When tetragonal LaRu2AsP (I4mm) is calculated with PET-OMat-S (machine-learned potential), the ΔE_f is -0.9 eV atom⁻¹.